Simulation summary

[r2SCAN+rVV10] tetragonal RbInS2 [I4/mcm]: average self-force constant of Rb = 40 N/m, average self-force constant of In = 162 N/m, average self-force constant of S = 107 N/m
[r2SCAN] hexagonal La2NiSi3 [P6/mmm]: unscreened free-carrier plasma energy ħω_p = 2.79 eV, minimum unscreened plasma energy over polarizations = 2.64 eV, lowest-energy plasmon = 14.06 eV, total solar absorptance of an opaque surface = 51 %, luminous transmittance T_lum for a 10 nm thin film = 25 %, spectral extent of optical hyperbolicity = 0.00 eV
[rMGGAC] hexagonal Co2Au2InSb [P-6m2]: average DOS within approximately ±0.2 eV of the Fermi level = 0.798 states/eV per atom, near-EF spin polarization = -71.35 %, maximum local spin moment = 1.068 μ_B
[RPA@PBEsol] Ni3Si2 [R-3m] (remark: doubtful: it includes the strain energy of another functional's geometry): formation enthalpy = -0.4 eV atom⁻¹; vs measured: Ni3Si2 (orthorhombic, Cmc21): formation enthalpy = -224 kJ/mol, or -0.464 eV/atom (298 K)
[r2SCAN+rVV10] P-3m1 MgO2H2(0001) on P4/nmm Bi2OS2(001): ideal work of separation = 0.33 J/m^2, shortest interfacial contact distance = 2.48 angstrom, interface dipole Δ = -0.54 eV
[r2SCAN] monoclinic Y4AuO7 [C2/m]: real permittivity ε′ at 633 nm = 3.8, imaginary permittivity ε″ at 633 nm = 0.07
[r2SCAN+rVV10] tetragonal BaMgSbF [P4/nmm], at 600 K: frequency below which phonons contribute 50% of κL = 48 cm⁻¹, frequency below which phonons contribute 90% of κL = 117 cm⁻¹
[r2SCAN with HSE06 band edges] orthorhombic Y4GeO8 [Pnma], Mg_Y, site 8d at 0.1 0.01 0.53: emission linewidth at room temperature for electron capture by the 0 charge state = 0.79 eV